DFT results

| Formula | Space group | Case | Functional | Remark | Result |
|---|---|---|---|---|---|
| Zr<sub>3</sub>Fe<sub>8</sub>Cu | #160 | - | r2SCAN meta-GGA | - | magnetic moment 1.28 μB per atom |
| SrLaAuTe<sub>2</sub>Se | #63 | positive charge carriers (holes) | r2SCAN+SOC | The undoped crystal's own electrons and holes change the coefficient by 10 μV/K or more up to 10¹⁸ per cm³ at 900 K, and the second set's often at heavier doping and lower temperature too. Those values hang on the gap, and on giving electrons and holes the same relaxation time. r2SCAN usually makes a gap too narrow | Seebeck coefficient at 300 K (doping 1e+18 per cm³) 423 μV/K; Seebeck coefficient at 300 K (doping 1e+19 per cm³) 240 μV/K; Seebeck coefficient at 300 K (doping 1e+20 per cm³) 114 μV/K; Seebeck coefficient at 300 K (doping 1e+21 per cm³) 32 μV/K |
| Sc2ZrO5 | Cmcm | - | r2SCAN meta-GGA | - | magnetic moment 0.00 μB per atom |
| AlN | - | substitutional boron on the aluminum site adjacent to substitutional carbon on the nitrogen site | r2SCAN meta-GGA | - | metastable transition level above valence band (+2/+1) 0.36 eV; metastable transition level above valence band (+1/0) 0.60 eV |